Computed values

## Ca8Ge5O28Si3Zn4 [#1]
r2SCAN results
me* (16° from [110]): 0.42 mₑ
me* (15° from [1−10]): 0.43 mₑ
me* (11° from [01−1]): 0.48 mₑ

## C9H4Cl6O4 [#4]
r2SCAN+rVV10 results
electron effective mass along [010]: 12 mₑ
me* (12° from [101]): 32 mₑ
me* (15° from [10−1]): 42 mₑ

## FeKP2S7 [#5]
r2SCAN results
electron effective mass in a direction tilted 2 degrees from the a axis: 2.1 mₑ
electron effective mass along [010]: 16 mₑ

## Ca2Cl2CuO2 [#139]
r2SCAN results
electron mass m* in the basal (ab) plane: 0.85 mₑ

## AlCu2InS2Se2 [#5]
r2SCAN results
electron effective mass at 4° from the normal to the bc plane: 0.15 mₑ
electron effective mass along a direction 4° from [001]: 0.17 mₑ
electron effective mass along [010]: 0.18 mₑ

## AgCaO8S2 [#2]
r2SCAN results
electron effective mass in a direction tilted 5 degrees from the a axis: 3.1 mₑ
me* at 6° from the ab-plane normal: 26 mₑ

## Cs2CaCdAs2 [P-4m2]
r2SCAN+rVV10 results
electron mass m* in the basal (ab) plane: 0.16 mₑ
electron effective mass me* along the c direction: 0.37 mₑ

## I2SiY2 [#166]
r2SCAN+rVV10 results
electron mass m* in the basal (ab) plane: 0.24 mₑ
electron effective mass me* along the c direction: 7.7 mₑ

## K2Te4TiU [#10]
r2SCAN+rVV10 results
electron effective mass along a: 0.42 mₑ
electron effective mass along [010]: 0.82 mₑ
electron effective mass perpendicular to the ab plane: 17 mₑ

## O20Sn9Ti [#12]
r2SCAN results
electron effective mass along [101]: 0.24 mₑ
electron effective mass along [010]: 0.28 mₑ
electron effective mass along a direction 25° from [001]: 0.30 mₑ

## Bi2K3S6Sc [#12]
r2SCAN+rVV10 results
electron effective mass along a: 0.41 mₑ
electron effective mass along [010]: 0.42 mₑ
electron effective mass perpendicular to the ab plane: 23 mₑ

## CeCuS2SeSr [#63]
r2SCAN results
electron effective mass along a: 0.62 mₑ
electron effective mass along [010]: 1.4 mₑ
electron effective mass me* along the c direction: 1.4 mₑ